First-principles data

With r2SCAN, we obtain for rhombohedral HgPtO<sub>2</sub> (space group No. 166) an absorption of a small sphere in water (400 to 700 nm) of 20 μm²/μm³ and an absorption of a small sphere in water (700 to 1350 nm) of 8.1 μm²/μm³.
Calculations on hexagonal HfTa<sub>2</sub>B<sub>6</sub> (space group No. 191) with r2SCAN yield an absorption of a small sphere in water (400 to 700 nm) of 22 μm²/μm³ and an absorption of a small sphere in water (700 to 1350 nm) of 3.3 μm²/μm³.
Calculations on orthorhombic CaMgGa<sub>6</sub> (space group No. 25) with r2SCAN yield an absorption of a small sphere in water (400 to 700 nm) of 8.5 μm²/μm³ and an absorption of a small sphere in water (700 to 1350 nm) of 2.9 μm²/μm³.
With r2SCAN, we obtain for monoclinic La<sub>2</sub>RuAgZn (space group No. 11) an absorption of a small sphere in water (400 to 700 nm) of 15 μm²/μm³ and an absorption of a small sphere in water (700 to 1350 nm) of 5.0 μm²/μm³.
With r2SCAN, we obtain for rhombohedral LaNiRh<sub>2</sub>Ga<sub>4</sub> (space group No. 166) an absorption of a small sphere in water (400 to 700 nm) of 20 μm²/μm³ and an absorption of a small sphere in water (700 to 1350 nm) of 6.2 μm²/μm³.
With r2SCAN, we obtain for tetragonal BaY<sub>2</sub>Zn<sub>3</sub> (space group No. 123) an absorption of a small sphere in water (400 to 700 nm) of 21 μm²/μm³ and an absorption of a small sphere in water (700 to 1350 nm) of 7.5 μm²/μm³.
Calculations on LaCuAs2 (space group Fmm2) with r2SCAN yield an absorption of a small sphere in water (400 to 700 nm) of 11 μm²/μm³ and an absorption of a small sphere in water (700 to 1350 nm) of 5.0 μm²/μm³.
Calculations on tetragonal CaRh<sub>4</sub>As<sub>3</sub> (space group No. 123) with r2SCAN yield an absorption of a small sphere in water (400 to 700 nm) of 17 μm²/μm³ and an absorption of a small sphere in water (700 to 1350 nm) of 4.4 μm²/μm³.
Calculations on tetragonal Sc<sub>2</sub>Zn<sub>2</sub>Al (space group No. 127) with r2SCAN yield an absorption of a small sphere in water (400 to 700 nm) of 22 μm²/μm³ and an absorption of a small sphere in water (700 to 1350 nm) of 5.4 μm²/μm³.
With r2SCAN, we obtain for BaCo2Ga3Al6 (space group P6/mmm) an absorption of a small sphere in water (400 to 700 nm) of 10 μm²/μm³ and an absorption of a small sphere in water (700 to 1350 nm) of 2.7 μm²/μm³.
With r2SCAN, we obtain for Y5CuSe4 (space group C2/m) an absorption of a small sphere in water (400 to 700 nm) of 29 μm²/μm³ and an absorption of a small sphere in water (700 to 1350 nm) of 10 μm²/μm³.
With r2SCAN, we obtain for Ba2Au17 (space group R-3m) an absorption of a small sphere in water (400 to 700 nm) of 26 μm²/μm³ and an absorption of a small sphere in water (700 to 1350 nm) of 4.0 μm²/μm³.
Calculations on MgZn2Ga (space group Cmcm) with r2SCAN yield an absorption of a small sphere in water (400 to 700 nm) of 6.2 μm²/μm³ and an absorption of a small sphere in water (700 to 1350 nm) of 3.0 μm²/μm³.
Calculations on cubic LaNi<sub>4</sub>P<sub>12</sub> (space group No. 204) with r2SCAN yield an absorption of a small sphere in water (400 to 700 nm) of 13 μm²/μm³ and an absorption of a small sphere in water (700 to 1350 nm) of 5.5 μm²/μm³.
With r2SCAN, we obtain for Hf2ZrAu6 (space group C2/m) an absorption of a small sphere in water (400 to 700 nm) of 14 μm²/μm³ and an absorption of a small sphere in water (700 to 1350 nm) of 5.8 μm²/μm³.
Calculations on La4BiTe2S (space group P2/m) with r²SCAN+rVV10 yield an absorption of a small sphere in water (400 to 700 nm) of 13 μm²/μm³ and an absorption of a small sphere in water (700 to 1350 nm) of 17 μm²/μm³.
With r2SCAN, we obtain for hexagonal Ga<sub>4</sub>Al<sub>3</sub> (space group No. 176) an absorption of a small sphere in water (400 to 700 nm) of 4.3 μm²/μm³ and an absorption of a small sphere in water (700 to 1350 nm) of 1.2 μm²/μm³.
Calculations on cubic CoRhGaAl (space group No. 216) with r2SCAN yield an absorption of a small sphere in water (400 to 700 nm) of 19 μm²/μm³ and an absorption of a small sphere in water (700 to 1350 nm) of 5.8 μm²/μm³.
With r2SCAN, we obtain for orthorhombic LaCu<sub>7</sub>Zn<sub>5</sub> (space group No. 44) an absorption of a small sphere in water (400 to 700 nm) of 21 μm²/μm³ and an absorption of a small sphere in water (700 to 1350 nm) of 2.9 μm²/μm³.
Calculations on monoclinic Ba<sub>4</sub>Ir<sub>3</sub>Ag (space group No. 6) with r2SCAN yield an absorption of a small sphere in water (400 to 700 nm) of 14 μm²/μm³ and an absorption of a small sphere in water (700 to 1350 nm) of 5.8 μm²/μm³.
Calculations on trigonal Ti<sub>3</sub>NbGe<sub>2</sub>C<sub>2</sub> (space group No. 156) with r2SCAN yield an absorption of a small sphere in water (400 to 700 nm) of 13 μm²/μm³ and an absorption of a small sphere in water (700 to 1350 nm) of 6.2 μm²/μm³.
Calculations on hexagonal Hf<sub>3</sub>Pt<sub>2</sub>CuZn<sub>3</sub> (space group No. 189) with r2SCAN yield an absorption of a small sphere in water (400 to 700 nm) of 15 μm²/μm³ and an absorption of a small sphere in water (700 to 1350 nm) of 4.8 μm²/μm³.
Calculations on orthorhombic La<sub>6</sub>Zn<sub>5</sub>Ge (space group No. 65) with r2SCAN yield an absorption of a small sphere in water (400 to 700 nm) of 19 μm²/μm³ and an absorption of a small sphere in water (700 to 1350 nm) of 4.4 μm²/μm³.
Calculations on orthorhombic Y<sub>3</sub>Ni<sub>2</sub>Ga<sub>9</sub> (space group No. 71) with r2SCAN yield an absorption of a small sphere in water (400 to 700 nm) of 12 μm²/μm³ and an absorption of a small sphere in water (700 to 1350 nm) of 4.5 μm²/μm³.